According to a learned potential, harmonic, on a structure that the potential relaxed and DFT didn't, ClILaLuO6 (P21/m) (element: I) has a ratio of the lowest phonon gap's upper edge to its lower (1 if there is no gap) by a learned potential of 1.04, a zero-point energy by a learned potential of 65.0 meV per atom, a vibrational entropy at 298 K by a learned potential of 220 J/(mol K) and a mean frequency of I's vibrations by a learned potential of 294 cm⁻¹. According to a learned potential, harmonic, on a structure that the potential relaxed and DFT didn't, CoRuSb2 (P21/c) (element: Sb) has a ratio of the lowest phonon gap's upper edge to its lower (1 if there is no gap) by a learned potential of 1, a zero-point energy by a learned potential of 31.7 meV per atom, a vibrational entropy at 298 K by a learned potential of 129.2 J/(mol K), a mean frequency of Sb's vibrations by a learned potential of 155 cm⁻¹ and a root-mean-square displacement of Sb along one axis at 298 K by a learned potential of 0.066 Å. At the PET-MAD, harmonic (on a structure that the potential relaxed and DFT didn't) level, LuCuTe2 (P2/m) shows a ratio of the lowest phonon gap's upper edge to its lower (1 if there is no gap) by a learned potential of 1, a zero-point energy by a learned potential of 19.5 meV per atom, a vibrational entropy at 298 K by a learned potential of 180.0 J/(mol K) and a harmonic heat capacity at 298 K by a learned potential of 97.2 J/(mol K). At the PET-OMAD, harmonic, on a structure that the potential relaxed and DFT didn't level, Y2ReTc3 (P63/mmc) shows a ratio of the lowest phonon gap's upper edge to its lower (1 if there is no gap) by a learned potential of 1, a zero-point energy by a learned potential of 27.3 meV per atom and a vibrational entropy at 298 K by a learned potential of 214.2 J/(mol K). According to a learned potential, harmonic, on a structure that the potential relaxed and DFT didn't, sodium bismuth sulfide (NaBiS2) (R-3m) has a ratio of the lowest phonon gap's upper edge to its lower (1 if there is no gap) by a learned potential of 1, a zero-point energy by a learned potential of 27.6 meV per atom and a vibrational entropy at 298 K by a learned potential of 151.2 J/(mol K). According to a learned potential, harmonic, on a structure that the potential relaxed and DFT didn't, ZrOF2·6H2O (P2/m) has a ratio of the lowest phonon gap's upper edge to its lower (1 if there is no gap) by a learned potential of 1.07, a zero-point energy by a learned potential of 205.9 meV per atom and a vibrational entropy at 298 K by a learned potential of 299 J/(mol K). In the lab, ZrCl3 (phase not stated) shows a standard entropy of 34.8 cal/(mol K) (298 K) and a heat capacity of 96.2 J/(mol K) (298 K). According to PET-OMat, harmonic (on a structure that the potential relaxed and DFT didn't), zirconium trichloride (ZrCl3) (Pnma) has a ratio of the lowest phonon gap's upper edge to its lower (1 if there is no gap) by a learned potential of 1.52, a zero-point energy by a learned potential of 29.3 meV per atom, a vibrational entropy at 298 K by a learned potential of 160.8 J/(mol K) and a harmonic heat capacity at 298 K by a learned potential of 93.6 J/(mol K). At the PET-MAD, harmonic (on a structure that the potential relaxed and DFT didn't) level, (H3O)Cl·H2O (Pm) shows a ratio of the lowest phonon gap's upper edge to its lower (1 if there is no gap) by a learned potential of 1.66, a zero-point energy by a learned potential of 204.4 meV per atom, a vibrational entropy at 298 K by a learned potential of 119.2 J/(mol K) and a harmonic heat capacity at 298 K by a learned potential of 94.4 J/(mol K). At the a learned potential, harmonic, on a structure that the potential relaxed and DFT didn't level, Mo3SiTe3 (P63/m) (element: Te) shows a ratio of the lowest phonon gap's upper edge to its lower (1 if there is no gap) by a learned potential of 1.04, a zero-point energy by a learned potential of 34.0 meV per atom, a vibrational entropy at 298 K by a learned potential of 223.3 J/(mol K), a mean frequency of Te's vibrations by a learned potential of 137 cm⁻¹ and a root-mean-square displacement of Te along one axis at 298 K by a learned potential of 0.073 Å. According to a learned potential, harmonic, on a structure that the potential relaxed and DFT didn't, B3LuO8Si (P21/c) has a ratio of the lowest phonon gap's upper edge to its lower (1 if there is no gap) by a learned potential of 1.03, a zero-point energy by a learned potential of 115.6 meV per atom and a vibrational entropy at 298 K by a learned potential of 144 J/(mol K). According to a learned potential, harmonic, on a structure that the potential relaxed and DFT didn't, MoRuSbTa (P4/nmm) (element: Sb) has a ratio of the lowest phonon gap's upper edge to its lower (1 if there is no gap) by a learned potential of 1, a zero-point energy by a learned potential of 29.2 meV per atom, a vibrational entropy at 298 K by a learned potential of 137.2 J/(mol K), a mean frequency of Sb's vibrations by a learned potential of 159 cm⁻¹ and a root-mean-square displacement of Sb along one axis at 298 K by a learned potential of 0.062 Å. At the a learned potential, harmonic, on a structure that the potential relaxed and DFT didn't level, rubidium magnesium fluoride (RbMgF3) (Pm-3m) shows a ratio of the lowest phonon gap's upper edge to its lower (1 if there is no gap) by a learned potential of 1.12, a zero-point energy by a learned potential of 47.9 meV per atom and a vibrational entropy at 298 K by a learned potential of 121.0 J/(mol K). At the a learned potential, harmonic, on a structure that the potential relaxed and DFT didn't level, K2NaI3O9 (P3c1) (element: K) shows a ratio of the lowest phonon gap's upper edge to its lower (1 if there is no gap) by a learned potential of 1.52, a zero-point energy by a learned potential of 55.9 meV per atom, a vibrational entropy at 298 K by a learned potential of 418 J/(mol K) and a mean frequency of K's vibrations by a learned potential of 118 cm⁻¹. At the PET-OMat, harmonic (on a structure that the potential relaxed and DFT didn't) level, SbTc2V (Fm-3m) (element: Sb) shows a ratio of the lowest phonon gap's upper edge to its lower (1 if there is no gap) by a learned potential of 1, a zero-point energy by a learned potential of 29.7 meV per atom, a vibrational entropy at 298 K by a learned potential of 134.4 J/(mol K), a harmonic heat capacity at 298 K by a learned potential of 94.4 J/(mol K), a mean frequency of Sb's vibrations by a learned potential of 161 cm⁻¹ and a root-mean-square displacement of Sb along one axis at 298 K by a learned potential of 0.065 Å. According to PET-OMAD, harmonic (on a structure that the potential relaxed and DFT didn't), IrP2PtY2 (P-6m2) has a ratio of the lowest phonon gap's upper edge to its lower (1 if there is no gap) by a learned potential of 1.53, a zero-point energy by a learned potential of 32.3 meV per atom, a vibrational entropy at 298 K by a learned potential of 209.4 J/(mol K) and a harmonic heat capacity at 298 K by a learned potential of 138.6 J/(mol K). At the a learned potential, harmonic, on a structure that the potential relaxed and DFT didn't level, O5Y2Zr (P21/c) shows a ratio of the lowest phonon gap's upper edge to its lower (1 if there is no gap) by a learned potential of 1.02, a zero-point energy by a learned potential of 63.0 meV per atom and a vibrational entropy at 298 K by a learned potential of 158.4 J/(mol K). At the PET-OMat, harmonic, on a structure that the potential relaxed and DFT didn't level, H3O7PU (P21/c) shows a ratio of the lowest phonon gap's upper edge to its lower (1 if there is no gap) by a learned potential of 1.1, a zero-point energy by a learned potential of 131.4 meV per atom and a vibrational entropy at 298 K by a learned potential of 204 J/(mol K). At the a learned potential, harmonic, on a structure that the potential relaxed and DFT didn't level, H5Hf4Zr (I-4m2) (element: H) shows a ratio of the lowest phonon gap's upper edge to its lower (1 if there is no gap) by a learned potential of 5.51, a zero-point energy by a learned potential of 130.3 meV per atom, a vibrational entropy at 298 K by a learned potential of 211 J/(mol K), a mean frequency of H's vibrations by a learned potential of 1285 cm⁻¹ and a root-mean-square displacement of H along one axis at 298 K by a learned potential of 0.130 Å. According to a learned potential, harmonic, on a structure that the potential relaxed and DFT didn't, GeIr2Se3 (P21) (element: Ge) has a ratio of the lowest phonon gap's upper edge to its lower (1 if there is no gap) by a learned potential of 1.08, a zero-point energy by a learned potential of 36.5 meV per atom, a vibrational entropy at 298 K by a learned potential of 173.4 J/(mol K), a mean frequency of Ge's vibrations by a learned potential of 222 cm⁻¹ and a root-mean-square displacement of Ge along one axis at 298 K by a learned potential of 0.060 Å. According to a learned potential, harmonic, on a structure that the potential relaxed and DFT didn't, AgCs2F6Ga (C2/m) has a ratio of the lowest phonon gap's upper edge to its lower (1 if there is no gap) by a learned potential of 1.04, a zero-point energy by a learned potential of 38.6 meV per atom and a vibrational entropy at 298 K by a learned potential of 348 J/(mol K). According to a learned potential, harmonic, on a structure that the potential relaxed and DFT didn't, Li2MgAu3 (P4/mmm) (element: Au) has a ratio of the lowest phonon gap's upper edge to its lower (1 if there is no gap) by a learned potential of 2.04, a zero-point energy by a learned potential of 36.6 meV per atom, a vibrational entropy at 298 K by a learned potential of 217.2 J/(mol K), a mean frequency of Au's vibrations by a learned potential of 67 cm⁻¹ and a root-mean-square displacement of Au along one axis at 298 K by a learned potential of 0.118 Å. According to a learned potential, harmonic, on a structure that the potential relaxed and DFT didn't, lithium potassium tungstate (KLiWO4) (Cc) (element: O) has a ratio of the lowest phonon gap's upper edge to its lower (1 if there is no gap) by a learned potential of 1.23, a zero-point energy by a learned potential of 66.8 meV per atom, a vibrational entropy at 298 K by a learned potential of 171.5 J/(mol K), a mean frequency of O's vibrations by a learned potential of 443 cm⁻¹ and a root-mean-square displacement of O along one axis at 298 K by a learned potential of 0.156 Å. At the a learned potential, harmonic, on a structure that the potential relaxed and DFT didn't level, GeHfS (P4/nmm) (element: Ge) shows a ratio of the lowest phonon gap's upper edge to its lower (1 if there is no gap) by a learned potential of 1, a zero-point energy by a learned potential of 37.5 meV per atom, a vibrational entropy at 298 K by a learned potential of 86.7 J/(mol K), a mean frequency of Ge's vibrations by a learned potential of 196 cm⁻¹ and a root-mean-square displacement of Ge along one axis at 298 K by a learned potential of 0.063 Å. At the PET-MAD, harmonic (on a structure that the potential relaxed and DFT didn't) level, BiF6Lu (P-6) shows a ratio of the lowest phonon gap's upper edge to its lower (1 if there is no gap) by a learned potential of 1, a zero-point energy by a learned potential of 44.6 meV per atom, a vibrational entropy at 298 K by a learned potential of 208.8 J/(mol K) and a harmonic heat capacity at 298 K by a learned potential of 176.0 J/(mol K).